{"formula": "KNaBeGeCl6", "sg": "R3", "xc": "HSE06", "unit-cell volume (hexagonal axes, Z = 3) [Å³]": 884.6}
{"formula": "UFeAs2", "sg": "P4/nmm", "xc": "r²SCAN", "volume of the conventional unit cell [Å³]": 150.6, "number of atoms in the cell": 8}
{"formula": "MgSiAsP", "sg": "I2_12_12_1", "xc": "r2SCAN+rVV10", "conventional cell volume (16 atoms) [Å³]": 350.5, "volume per atom [Å³]": 21.91}
{"formula": "pyrochlore Bi2Sn2O7", "sg": "Fd-3m", "xc": "HSE06", "cell volume V [Å³]": 1191, "number of formula units Z": 8}
{"formula": "CsAuCl4", "sg": "I4/mcm", "xc": "PBE", "cell volume V (Z = 4) [Å³]": 914.9}
{"formula": "In3Al2As5", "sg": "R-3m", "xc": "PET-MAD-S 1.6 (machine-learned potential)", "unit cell volume (hexagonal axes) [Å³]": 630.8, "number of atoms in the cell": 30}
{"formula": "SrHf18C4N17", "sg": "C2/m", "xc": "r²SCAN", "conventional cell volume (80 atoms) [Å³]": 1053, "volume per atom [Å³]": 13.16}
{"formula": "CsLaNi4P4", "sg": "P4/nmm", "xc": "r²SCAN", "unit cell volume (Z = 2) [Å³]": 371.6}
{"formula": "YNi2Ga2", "sg": "P4/nmm", "xc": "r2SCAN+rVV10", "cell volume [Å³]": 158.3, "number of atoms in the cell": 10}
{"formula": "Sc2Co5AlB2", "sg": "P4/mbm", "xc": "r²SCAN", "unit cell volume [Å³]": 221.4, "number of formula units Z": 2, "volume per atom [Å³]": 11.07}
{"formula": "NaTbO2", "sg": "I4_1/amd", "xc": "r²SCAN", "cell volume [Å³]": 220.2, "number of formula units Z": 4}
{"formula": "rhombohedral TiF3", "sg": "R-3c", "xc": "r²SCAN", "volume of the unit cell (hexagonal axes, 24 atoms) [Å³]": 337.2}
{"formula": "Rb2CuRhBr6", "sg": "P-3m1", "xc": "r2SCAN+rVV10", "unit cell volume [Å³]": 281.5, "number of atoms in the cell": 10}
{"formula": "TiO2", "sg": "Pnma", "xc": "MACE-MPA-0+D3(BJ) (machine-learned potential)", "remark": "doubtful", "unit cell volume [Å³]": 204.7, "number of formula units Z": 4, "volume per atom [Å³]": 17.05}
{"formula": "KNb2Cl11", "sg": "P-1", "xc": "r2SCAN+rVV10", "unit cell volume [Å³]": 740.6, "number of atoms in the cell": 28}
{"formula": "Sr3Rh3Si2", "sg": "Pnma", "xc": "r²SCAN", "unit cell volume [Å³]": 708.8, "number of formula units Z": 4}
{"formula": "NaKTe", "sg": "P-62m", "xc": "PBEsol", "cell volume V (Z = 3) [Å³]": 321.3}
{"formula": "ScGe2TaO8", "sg": "I-4", "xc": "MACE-MPA-0 (machine-learned potential)", "unit cell volume (24 atoms) [Å³]": 248.2}
{"formula": "MgZnS2", "sg": "R3m", "xc": "PET-MAD-S 1.6 (machine-learned potential)", "volume of the conventional unit cell (hexagonal axes) [Å³]": 253.1, "number of formula units Z": 3, "volume per atom [Å³]": 21.09}
{"formula": "MgLiCuSnS4", "sg": "I-4", "xc": "MACE-MPA-0 (machine-learned potential)", "conventional cell volume (16 atoms) [Å³]": 347.6}
{"formula": "LiCu3ZnSi2S7", "sg": "Cc", "xc": "r²SCAN", "volume of the conventional unit cell (56 atoms) [Å³]": 1010}
{"formula": "La2PtGa3", "sg": "Imm2", "xc": "HSE06", "unit cell volume (Z = 2) [Å³]": 283.6, "volume per atom [Å³]": 23.63}
{"formula": "Cs2NaInF6", "sg": "Fm-3m", "xc": "PET-OMat-S (machine-learned potential)", "volume of the conventional unit cell (40 atoms) [Å³]": 744.7}
{"formula": "LiGaSn2Se6", "sg": "Cc", "xc": "HSEsol", "unit cell volume [Å³]": 1166, "number of atoms in the cell": 40}
{"formula": "W2MoCo2Ni7", "sg": "C2/m", "xc": "PBEsol", "unit cell volume (24 atoms) [Å³]": 274.5}
{"formula": "BiInOS2", "sg": "P4/nmm", "xc": "BEEF-vdW", "volume of the conventional unit cell [Å³]": 208.0, "number of atoms in the cell": 10}
{"formula": "RuSb4", "sg": "P-1", "xc": "PBEsol", "volume of the unit cell (15 atoms) [Å³]": 377.3}
{"formula": "Zn2HgSeTe2", "sg": "I-4m2", "xc": "PBEsol", "unit-cell volume (12 atoms) [Å³]": 336.7, "volume per atom [Å³]": 28.06}
{"formula": "K2CdGeS4", "sg": "I-42m", "xc": "PET-OMat-S (machine-learned potential)", "volume of the conventional unit cell [Å³]": 412.7, "number of formula units Z": 2, "volume per atom [Å³]": 25.80}
{"formula": "Ba2IrNbO6", "sg": "P4/mmm", "xc": "r²SCAN", "cell volume [Å³]": 134.3, "number of atoms in the cell": 10}
{"formula": "yellow InCl", "xc": "r2SCAN0", "cell volume [Å³]": 1924, "number of formula units Z": 32}
{"formula": "Al2SiO5", "sg": "C2/c", "xc": "rigid-ion Morse (force field)", "unit-cell volume [Å³]": 271.6, "number of atoms in the cell": 32}